Computed values

Mo0.25W0.75Te2/HfS2 bilayer | r2SCAN+rVV10 with HSE06 band edges (remark: unreliable, as it has next to no gap) | electron barrier from the lower sheet into the upper: 1.150 eV
Mo0.25W0.75S2/ZrS2 bilayer | r2SCAN+rVV10 with HSE06 band edges | electron barrier from the lower sheet into the upper: 1.056 eV
YOI/BiOI bilayer | r2SCAN+rVV10 with HSE06 band edges | electron barrier from the lower sheet into the upper: 2.37 eV
MoTe2 on GaS | r2SCAN+rVV10 with HSE06 band edges | electron barrier from the lower sheet into the upper: -0.179 eV